Calculated properties

Sr₂PdAuAl₄ in Amm2, no. 38 by r2SCAN meta-GGA → rigidity modulus 35.8 GPa, elastic modulus 88.9 GPa, ν 0.24, ρ_calc 5.34 g/cc, K 54.7 GPa, universal anisotropic index 0.63
Sr2CuO2Br2 in I4/mmm by r2SCAN+rVV10 → rigidity modulus 32.2 GPa, elastic modulus 77.9 GPa, ν 0.21, ρ_calc 5.26 g/cc, K 30.1 GPa, universal anisotropic index 3.0